Computed values

compound; space group; theory; states at the Fermi level [per eV per atom]
Hf2AsTe2; R-3m, No. 166; r²SCAN+rVV10; 0.29
Ti2Se; C2/m, No. 12; DFT (r2SCAN); 0.59
Ce2SBr2; R-3m, No. 166; r²SCAN+rVV10; 0.54
Sr2Cu2In; Immm, No. 71; DFT (r2SCAN); 0.50
Ni8Al2P; Immm, No. 71; DFT (r2SCAN); 0.53
Y3FeB7; Cmcm, No. 63; DFT (r2SCAN); 0.18
Sc4Ga3Sn; Imm2, No. 44; DFT (r2SCAN); 0.76
Mg3IrCu2In3; P-62m, No. 189; DFT (r2SCAN); 0.31
Y2NiAl2; Immm, No. 71; DFT (r2SCAN); 0.81
Y6FeTe2; P-62m, No. 189; r²SCAN+rVV10; 0.85
ScCo6P4; P-6m2, No. 187; DFT (r2SCAN); 0.067
BaPt2P2; P4/nmm, No. 129; DFT (r2SCAN); 0.51